melt-quenched amorphous Zn₀.₄₆Al₀.₂₇Hf₀.₁₅In₀.₁₂O₁.₃₄₅
functional: r²SCAN+rVV10
remark: a learned potential made the glass
density: 5.799 g/cm³
Young's modulus: 110.215 GPa
mean coordination of the cations: 4.684
mean bond length: 1.979 Å
formation energy: -2.455 eV/atom

Tl in place of Si at the interface of GaP on Si(001), 1.69×10¹⁴ per cm²
functional: HSE06
energy relative to the main interface site (in place of Si, in the interior of Si): 0.70 eV
energy relative to the main interface site (in place of Si, in the first atomic layer of Si): 0.00 eV

NiPtH₆ (nickel platinum hydride) in R3̄
functional: r²SCAN
lowest optical phonon at the zone centre (negative if imaginary): 160.2 cm⁻¹

Rb₃NaB₂O₆ in P3̄m1
functional: r²SCAN
volume: 17 Å³ per atom

ZrMo₂O₈ (zirconium molybdate) in C2/m
functional: HSEsol
calculated band gap: 4.3 eV

Hf-Ti-Os compound HfTi₄Os in C2/m
functional: r²SCAN
states at Fermi level with spin-orbit coupling: 0.78 per eV per atom
cohesive energy with spin-orbit coupling: 5.69 eV/atom

BaCaSn2 in Cmcm
functional: r²SCAN
bulk modulus: 35 GPa

ZnS(100) (F4̄3m)/LaAlO₃(100) (Pm3̄m) junction, lattice match 3
functional: r²SCAN+rVV10 with HSE06 band edges
valence offset (film less substrate): 1.27 eV
conduction offset (film less substrate): -0.193 eV

CsErS₂ (cesium erbium sulfide) in R3̄m, at 300 kelvin
functional: r²SCAN+rVV10
median free path (heat carriers): 29 nm
median speed (heat carriers): 1.9 km/s
median lifetime (heat carriers): 13 ps

TlHCO₂ (thallium formate) in Pnna, substitutional S on the O site (SO), Δμ from equilibrium with the host's decomposition products
functional: r²SCAN with HSE06 band edges
remark: further charges may be stable
formation energy with Fermi level at valence band top (charge +1): 0.07 eV
formation energy with Fermi level at valence band top (charge 0): 0.99 eV

YCl₂ (yttrium dichloride) in R3m
functional: r²SCAN+rVV10
electron mass (in the ab plane): 1.3 m_e
electron mass (along c): 19 m_e

melt-quenched amorphous Ge₀.₀₅Te₀.₆₄Se₀.₃₁
functional: r²SCAN+rVV10
remark: a learned potential made the glass
density: 5.33 g/cm³